{"compound": "Mn2Zn2OF6", "space_group": "Fd-3m", "method": "PBE+U", "cell volume V [Å³]": 1099, "number of atoms in the cell": 88, "volume per atom [Å³]": 12.49}
{"compound": "CrV2Te4", "space_group": "C2/m", "method": "PBEsol", "cell volume V [Å³]": 295.0, "number of formula units Z": 2, "volume per atom [Å³]": 21.07}
{"compound": "SiSn", "space_group": "P3m1", "method": "GFN1-xTB (tight binding)", "cell volume V [Å³]": 161.8, "number of atoms in the cell": 6}
{"compound": "LaCr2Si2", "space_group": "I4/mmm", "method": "PBE", "cell volume V [Å³]": 179.6, "number of formula units Z": 2}
{"compound": "CoB", "space_group": "P6_3/mmc", "method": "LDA", "cell volume V [Å³]": 31.13, "number of atoms in the cell": 4}
{"compound": "Sr2SnO4", "space_group": "Cmce", "method": "r2SCAN", "cell volume V (Z = 4) [Å³]": 416.1}
{"compound": "Th2Cu", "space_group": "I4/mcm", "method": "PBEsol", "cell volume V [Å³]": 292.5, "number of atoms in the cell": 12, "volume per atom [Å³]": 24.37}
{"compound": "Ba2Ag4In3Ga", "space_group": "P-4m2", "method": "PBEsol", "cell volume V [Å³]": 252.2, "number of formula units Z": 1}
{"compound": "CaLaCrTaO6", "space_group": "Pc", "method": "r2SCAN+U", "cell volume V [Å³]": 257.2, "number of atoms in the cell": 20}
{"compound": "AlVO4", "space_group": "I4_1/amd", "method": "PBEsol", "cell volume V [Å³]": 263.1, "number of formula units Z": 4}
{"compound": "AgVF6", "space_group": "R-3", "method": "LDA", "cell volume V (hexagonal axes) [Å³]": 300.2, "number of atoms in the cell": 24}
{"compound": "Te", "space_group": "P3_121", "method": "PET-OMat-S (machine-learned potential)", "cell volume V [Å³]": 105.5, "number of atoms in the cell": 3}
{"compound": "Na2Nb4O11", "space_group": "Cm", "method": "r2SCAN", "cell volume V [Å³]": 397.1, "number of atoms in the cell": 34}
{"compound": "Mg2Y3Al", "space_group": "P-3m1", "method": "WC", "cell volume V [Å³]": 150.9, "number of formula units Z": 1}
{"compound": "Hf4Nb3Pt", "space_group": "P4/mmm", "method": "r2SCAN", "cell volume V [Å³]": 154.6, "number of atoms in the cell": 8}
{"compound": "MgRuSe4", "space_group": "P2_1/c", "method": "r2SCAN", "cell volume V [Å³]": 239.8, "number of formula units Z": 2}
{"compound": "Sc6Co5Pt", "space_group": "Cmmm", "method": "r2SCAN", "cell volume V (24 atoms) [Å³]": 382.6}
{"compound": "elpasolite Cs2NaYF6", "space_group": "Fm-3m", "method": "r2SCAN+rVV10", "cell volume V [Å³]": 717.6, "number of atoms in the cell": 40}
{"compound": "SiSe2", "space_group": "C222_1", "method": "rev-vdW-DF2", "cell volume V (24 atoms) [Å³]": 683.2}
{"compound": "La6Co2Ni", "space_group": "P-31m", "method": "r2SCAN+rVV10", "cell volume V (Z = 1) [Å³]": 276.1}
{"compound": "ScGaAl2N4", "space_group": "P3m1", "method": "MACE-MPA-0 (machine-learned potential)", "cell volume V [Å³]": 94.40, "number of atoms in the cell": 8, "volume per atom [Å³]": 11.80}
{"compound": "Mg2In3Sn", "space_group": "Fmmm", "method": "r2SCAN", "cell volume V (Z = 8) [Å³]": 1169}
{"compound": "MgPdI6", "space_group": "P312", "method": "optB86b-vdW", "cell volume V [Å³]": 286.2, "number of formula units Z": 1}
{"compound": "Ba9Ga4", "space_group": "I4/m", "method": "r2SCAN", "cell volume V (Z = 2) [Å³]": 1080}
{"compound": "ScAg", "space_group": "P4/nmm", "method": "PET-OMAD-S (machine-learned potential)", "cell volume V [Å³]": 78.26, "number of atoms in the cell": 4, "volume per atom [Å³]": 19.57}
{"compound": "ReAsS", "space_group": "Pmn2_1", "method": "r2SCAN+rVV10", "cell volume V [Å³]": 97.56, "number of atoms in the cell": 6}
{"compound": "V4W5", "space_group": "I4/mmm", "method": "PBEsol", "cell volume V [Å³]": 259.6, "number of formula units Z": 2}
{"compound": "MgZn2O3", "space_group": "Pmn2_1", "method": "PBEsol", "cell volume V (12 atoms) [Å³]": 141.7}
{"compound": "InNbO4", "space_group": "Cmmm", "method": "PET-OMat-S (machine-learned potential)", "cell volume V (12 atoms) [Å³]": 155.2}
{"compound": "Hf4MoN3", "space_group": "P6_3/mmc", "method": "mBEEF", "cell volume V (16 atoms) [Å³]": 211.3, "volume per atom [Å³]": 13.21}
{"compound": "fluorite-type CoSi2", "method": "PET-OMat-S (machine-learned potential)", "cell volume V (Z = 4) [Å³]": 153.7, "volume per atom [Å³]": 12.81}
{"compound": "TiMnOsSi", "space_group": "F-43m", "method": "PBE", "cell volume V [Å³]": 208.2, "number of formula units Z": 4, "volume per atom [Å³]": 13.01}